Simulation summary

1. PbGe3Br8 [R-3m]: r2SCAN + spin-orbit coupling r2SCAN Eg w/ SOC 2.39 eV
2. O7Pa2Pb2 [Cmmm]: r2SCAN + spin-orbit coupling r2SCAN Eg w/ SOC 2.29 eV
3. C5H11KO8S [P21]: r2SCAN + spin-orbit coupling r2SCAN Eg w/ SOC 5.98 eV
4. C18H15Cl6NO5 [P1]: r2SCAN + spin-orbit coupling r2SCAN Eg w/ SOC 3.25 eV
5. Lu2Mo4O15 [P21/c]: r2SCAN + spin-orbit coupling r2SCAN Eg w/ SOC 3.69 eV
6. BaMgNa2O8P2 [P-3]: r2SCAN + spin-orbit coupling r2SCAN Eg w/ SOC 6.06 eV
7. AsBaRb [Pnma]: r2SCAN + spin-orbit coupling r2SCAN Eg w/ SOC 1.49 eV
8. BaCaTe2 [R3m]: r2SCAN + spin-orbit coupling r2SCAN Eg w/ SOC 1.74 eV